* TlFe2Tm6 in Immm: r2SCAN meta-GGA unit cell volume 884.5 Å³, number of formula units Z 4
* CoCuRb2Cl6 in P4/mmm: r2SCAN+U+rVV10 unit cell volume 230.0 Å³, number of formula units Z 1
* Sc5Ni4Ru in P4/mmm: r2SCAN meta-GGA volume of the conventional unit cell (Z = 1) 157.5 Å³
* cubic diamond (C): WC unit cell volume (8 atoms) 46.05 Å³
* HfPbO4 in P21212: r2SCAN meta-GGA volume of the conventional unit cell 154.4 Å³, number of atoms in the cell 12
* AuCu5Co4Hf6 in Amm2: r2SCAN meta-GGA conventional cell volume (32 atoms) 495.5 Å³
* Ru2GeSi in P4/mmm: r2SCAN meta-GGA volume of the unit cell 52.00 Å³, number of formula units Z 1
* CsCl-type AuCd: DFT (PBEsol) cell volume (2 atoms) 36.67 Å³
* PdAsSe in P213: MACE-MPA-0 (machine-learned potential) cell volume 231.6 Å³, number of atoms in the cell 12
* TaKSi2O7 in P4bm: r2SCAN meta-GGA volume of the conventional unit cell (Z = 4) 617.3 Å³, volume per atom 14.03 Å³
* CuGePTe in R3m: HSE06 hybrid DFT unit cell volume (hexagonal axes, 12 atoms) 277.1 Å³
* FePt2Ni in Pmmm: rVV10 unit cell volume (4 atoms) 56.13 Å³